First-principles data

Task: estimate the DFT (PBE) result for VTiO4 [No. 8].
Answer: magnetic moment 1.00 μB/formula unit